First-principles data

## VCr2B4P in #187
a learned potential, on a structure that the potential relaxed and DFT didn't results
volume of the MLFF-optimized structure without DFT optimization: 8.76 Å³ per atom
E_f (MLIP energy and geometry, not DFT-relaxed): -0.513 eV atom⁻¹
ML-potential decomposition energy (negative if stable, structure relaxed by the potential and not by DFT): 62 meV atom⁻¹

## Ni2PdBe2 in #107
a learned potential, on a structure that the potential relaxed and DFT didn't results
volume of the MLFF-optimized structure without DFT optimization: 9.99 Å³ per atom
E_f (MLIP energy and geometry, not DFT-relaxed): -0.406 eV atom⁻¹
ML-potential decomposition energy (negative if stable, structure relaxed by the potential and not by DFT): 39 meV atom⁻¹

## Li3Al2Nb3O12 in #146
a learned potential, on a structure that the potential relaxed and DFT didn't results
volume of the MLFF-optimized structure without DFT optimization: 9.87 Å³ per atom
E_f (MLIP energy and geometry, not DFT-relaxed): -2.923 eV atom⁻¹
ML-potential decomposition energy (negative if stable, structure relaxed by the potential and not by DFT): 52 meV atom⁻¹

## SrRuN2 in #123
a learned potential, on a structure that the potential relaxed and DFT didn't results
volume of the MLFF-optimized structure without DFT optimization: 14.04 Å³ per atom
E_f (MLIP energy and geometry, not DFT-relaxed): -0.254 eV atom⁻¹
ML-potential decomposition energy (negative if stable, structure relaxed by the potential and not by DFT): 88 meV atom⁻¹

## Ti2Sb2N in #164
a learned potential, on a structure that the potential relaxed and DFT didn't results
volume of the MLFF-optimized structure without DFT optimization: 17.73 Å³ per atom
E_f (MLIP energy and geometry, not DFT-relaxed): -0.875 eV atom⁻¹
ML-potential decomposition energy (negative if stable, structure relaxed by the potential and not by DFT): 125 meV atom⁻¹

## Cu2CdMnO6 in #12
a learned potential, on a structure that the potential relaxed and DFT didn't results
volume of the MLFF-optimized structure without DFT optimization: 11.47 Å³ per atom
E_f (MLIP energy and geometry, not DFT-relaxed): -0.995 eV atom⁻¹
ML-potential decomposition energy (negative if stable, structure relaxed by the potential and not by DFT): 160 meV atom⁻¹

## HgZrS3 in #11
a learned potential, on a structure that the potential relaxed and DFT didn't results
volume of the MLFF-optimized structure without DFT optimization: 23.85 Å³ per atom
E_f (MLIP energy and geometry, not DFT-relaxed): -1.039 eV atom⁻¹
ML-potential decomposition energy (negative if stable, structure relaxed by the potential and not by DFT): 107 meV atom⁻¹

## Zr2BeSi in #38
a learned potential, on a structure that the potential relaxed and DFT didn't results
volume of the MLFF-optimized structure without DFT optimization: 16.80 Å³ per atom
E_f (MLIP energy and geometry, not DFT-relaxed): -0.666 eV atom⁻¹
ML-potential decomposition energy (negative if stable, structure relaxed by the potential and not by DFT): 8 meV atom⁻¹

## Mg5N2TeCl2 in #139
a learned potential, on a structure that the potential relaxed and DFT didn't results
volume of the MLFF-optimized structure without DFT optimization: 17.56 Å³ per atom
E_f (MLIP energy and geometry, not DFT-relaxed): -1.244 eV atom⁻¹
ML-potential decomposition energy (negative if stable, structure relaxed by the potential and not by DFT): 90 meV atom⁻¹

## Cs2Sn2O5 in #8
a learned potential, on a structure that the potential relaxed and DFT didn't results
volume of the MLFF-optimized structure without DFT optimization: 19.46 Å³ per atom
E_f (MLIP energy and geometry, not DFT-relaxed): -1.796 eV atom⁻¹
ML-potential decomposition energy (negative if stable, structure relaxed by the potential and not by DFT): 110 meV atom⁻¹

## ScZrGa in #194
a learned potential, on a structure that the potential relaxed and DFT didn't results
volume of the MLFF-optimized structure without DFT optimization: 19.90 Å³ per atom
E_f (MLIP energy and geometry, not DFT-relaxed): -0.424 eV atom⁻¹
ML-potential decomposition energy (negative if stable, structure relaxed by the potential and not by DFT): 82 meV atom⁻¹

## Ca3Ni8Ag in #166
a learned potential, on a structure that the potential relaxed and DFT didn't results
volume of the MLFF-optimized structure without DFT optimization: 15.17 Å³ per atom
E_f (MLIP energy and geometry, not DFT-relaxed): -0.107 eV atom⁻¹
ML-potential decomposition energy (negative if stable, structure relaxed by the potential and not by DFT): 21 meV atom⁻¹